First-principles data

Q: What does MS2 give for the Pd-Zn compound PdZn in P4/mmm (in the NiZn lattice)?
A: The density of states within about 0.2 eV of the Fermi energy is 0.177 states/eV per atom and the average Fermi velocity is 12.13 10⁵ m/s.